Simulation summary

According to r²SCAN, double perovskite bismuth iron chromium oxide has a volume per atom of 12.2 Å³ per atom.
According to r2SCAN+rVV10, Na3Cu3P2 (space group P-3m1) has a volume per atom of 21.8 Å³ per atom.